Calculated properties

Ga16Sn7SiO40 (Pmm2) / r2SCANh / unit cell volume: 739.8 Å³ / number of atoms in the cell: 64
ε-tellurium tetraiodide / rev-vdW-DF2 / volume of the conventional unit cell (80 atoms): 3334 Å³ / volume per atom: 41.67 Å³
molybdenum cobalt phosphide (MoCoP) (P-62m, #189) / MACE-MPA-0 (machine-learned potential) / cell volume: 106.8 Å³ / number of formula units Z: 3
Mg-Pd compound MgPd2 (Pnma, #62) / HSE / unit cell volume: 184.6 Å³ / number of atoms in the cell: 12 / volume per atom: 15.38 Å³
calcium copper germanide (CaCu2Ge2) (I4/mmm, #139) / PET-OMat-S (machine-learned potential) / cell volume V (10 atoms): 176.6 Å³
GaCrO3 (P21/m) / r2SCAN+U+rVV10 / cell volume V (Z = 2): 112.6 Å³
wurtzite gallium phosphide / GGA-PBEsol / cell volume (4 atoms): 80.25 Å³
C1 Si3 (C2/m, #12) / GGA-PBEsol / unit cell volume (16 atoms): 233.4 Å³ / volume per atom: 14.59 Å³